| formula | space group | functional | result |
|---|---|---|---|
| Nb₂Ti₃Cu₄ | P-3m1 | vdW-DF-cx | cell volume V 132.8 Å³; number of formula units Z 1 |
| Y₄RuIr₂ | R-3m | PBEsol | cell volume V (hexagonal axes) 455.5 Å³; number of formula units Z 3 |
| GaAl₃B₂P₆ | Cm | PET-MAD-S 1.6 (machine-learned potential) | cell volume V 415.2 Å³; number of formula units Z 2 |
| CaCu₂S₂ | P-3m1 | r2SCANh | cell volume V 85.90 Å³; number of formula units Z 1 |
| HfZr2TaN4 | P3m1 | PBEsol | cell volume V (Z = 1) 90.48 Å³ |
| ScFe₆Ge₆ | P6/mmm | r²SCAN | cell volume V 179.9 Å³; number of formula units Z 1 |
| BiAs | F-43m | PET-MAD-S 1.6 (machine-learned potential) | cell volume V (8 atoms) 295.8 Å³; volume per atom 36.98 Å³ |
| MgY₂Ag | P4/mmm | HISS | cell volume V 103.9 Å³; number of atoms in the cell 4 |
| CsMg4Sb3 | P4/mmm | MACE-MPA-0 (machine-learned potential) | cell volume V (Z = 1) 263.9 Å³; volume per atom 32.99 Å³ |
| Ag5Zn3 | P4/mmm | PET-MAD-S 1.6 (machine-learned potential) | cell volume V (Z = 1) 129.2 Å³ |
| ordered ZrI₀.₅Cl₀.₅Br₂ | Cm | r2SCAN+D3(BJ) | cell volume V (16 atoms) 513.7 Å³ |
| NaCa₂ | P4/nmm | r²SCAN | cell volume V (Z = 2) 246.3 Å³ |